Computed values

According to DFT-r2SCAN, interstitial lithium in orthorhombic RuSi2 [Cmce] (remark: may include the filling of a band) has a binding energy of one added Li atom of -1.26 eV and a voltage for one added Li atom of -1.26 V.